Computed values

r²SCAN+rVV10 predicts that K4HgAs2 in R-3m, no. 166 has an isochoric heat capacity (50 K) of 95.9 J/(mol K), an isochoric heat capacity (100 K) of 144.2 J/(mol K), an isochoric heat capacity (200 K) of 165.9 J/(mol K), an isochoric heat capacity (298 K) of 170.1 J/(mol K), an isochoric heat capacity (600 K) of 173.6 J/(mol K) and an isochoric heat capacity (1000 K) of 174.3 J/(mol K).
DFT (r2SCAN) predicts that HfNF in P2_1/c, no. 14 has an isochoric heat capacity (50 K) of 10.5 J/(mol K), an isochoric heat capacity (100 K) of 27.6 J/(mol K), an isochoric heat capacity (200 K) of 47.7 J/(mol K), an isochoric heat capacity (298 K) of 58.2 J/(mol K), an isochoric heat capacity (600 K) of 69.6 J/(mol K) and an isochoric heat capacity (1000 K) of 72.9 J/(mol K).
DFT (r2SCAN) predicts that CuAlTeSe in I2_12_12_1, no. 24 has an isochoric heat capacity (50 K) of 34.4 J/(mol K), an isochoric heat capacity (100 K) of 63.2 J/(mol K), an isochoric heat capacity (200 K) of 86.0 J/(mol K), an isochoric heat capacity (298 K) of 92.8 J/(mol K), an isochoric heat capacity (600 K) of 98.0 J/(mol K) and an isochoric heat capacity (1000 K) of 99.2 J/(mol K).
r²SCAN+U gives Na2NiO2 in Cmc2_1, no. 36 an isochoric heat capacity (50 K) of 12.5 J/(mol K), an isochoric heat capacity (100 K) of 44.0 J/(mol K), an isochoric heat capacity (200 K) of 83.0 J/(mol K), an isochoric heat capacity (298 K) of 101.0 J/(mol K), an isochoric heat capacity (600 K) of 117.5 J/(mol K) and an isochoric heat capacity (1000 K) of 122.0 J/(mol K).
DFT (r2SCAN) gives Zn2MnS3 in Cc an isochoric heat capacity (50 K) of 36.0 J/(mol K), an isochoric heat capacity (100 K) of 77.4 J/(mol K), an isochoric heat capacity (200 K) of 121.2 J/(mol K), an isochoric heat capacity (298 K) of 135.6 J/(mol K), an isochoric heat capacity (600 K) of 145.8 J/(mol K) and an isochoric heat capacity (1000 K) of 148.2 J/(mol K).
DFT (r2SCAN) gives Zr9S2 in I4_1/amd, no. 141 an isochoric heat capacity (50 K) of 74 J/(mol K), an isochoric heat capacity (100 K) of 173 J/(mol K), an isochoric heat capacity (200 K) of 240 J/(mol K), an isochoric heat capacity (298 K) of 257 J/(mol K), an isochoric heat capacity (600 K) of 270 J/(mol K) and an isochoric heat capacity (1000 K) of 273 J/(mol K).
DFT (r2SCAN) gives NdPd2Si2 in I4/mmm an isochoric heat capacity (50 K) of 36.5 J/(mol K), an isochoric heat capacity (100 K) of 74.5 J/(mol K), an isochoric heat capacity (200 K) of 105.5 J/(mol K), an isochoric heat capacity (298 K) of 115.0 J/(mol K), an isochoric heat capacity (600 K) of 122.0 J/(mol K) and an isochoric heat capacity (1000 K) of 124.0 J/(mol K).
DFT (r2SCAN) predicts that Tm(SeO3)F in P2_1/c, no. 14 has an isochoric heat capacity (50 K) of 23.4 J/(mol K), an isochoric heat capacity (100 K) of 56.4 J/(mol K), an isochoric heat capacity (200 K) of 96.6 J/(mol K), an isochoric heat capacity (298 K) of 117.0 J/(mol K), an isochoric heat capacity (600 K) of 139.2 J/(mol K) and an isochoric heat capacity (1000 K) of 145.8 J/(mol K).
DFT (r2SCAN) gives trigonal Cr2S3 an isochoric heat capacity (50 K) of 13.5 J/(mol K), an isochoric heat capacity (100 K) of 49.5 J/(mol K), an isochoric heat capacity (200 K) of 93.5 J/(mol K), an isochoric heat capacity (298 K) of 109.0 J/(mol K), an isochoric heat capacity (600 K) of 120.5 J/(mol K) and an isochoric heat capacity (1000 K) of 123.0 J/(mol K).
DFT (r2SCAN) gives ZnRhF7 in Imma, no. 74 an isochoric heat capacity (50 K) of 46.8 J/(mol K), an isochoric heat capacity (100 K) of 96.3 J/(mol K), an isochoric heat capacity (200 K) of 154.8 J/(mol K), an isochoric heat capacity (298 K) of 183.6 J/(mol K), an isochoric heat capacity (600 K) of 211.5 J/(mol K) and an isochoric heat capacity (1000 K) of 219.6 J/(mol K).
r²SCAN+rVV10 gives HgGeTe in P3m1, no. 156 an isochoric heat capacity (50 K) of 47.7 J/(mol K), an isochoric heat capacity (100 K) of 65.4 J/(mol K), an isochoric heat capacity (200 K) of 72.3 J/(mol K), an isochoric heat capacity (298 K) of 73.5 J/(mol K), an isochoric heat capacity (600 K) of 74.4 J/(mol K) and an isochoric heat capacity (1000 K) of 74.7 J/(mol K).
DFT (r2SCAN) gives LaCuOS in P4/nmm an isochoric heat capacity (50 K) of 29.2 J/(mol K), an isochoric heat capacity (100 K) of 56.0 J/(mol K), an isochoric heat capacity (200 K) of 80.8 J/(mol K), an isochoric heat capacity (298 K) of 89.6 J/(mol K), an isochoric heat capacity (600 K) of 96.8 J/(mol K) and an isochoric heat capacity (1000 K) of 98.8 J/(mol K).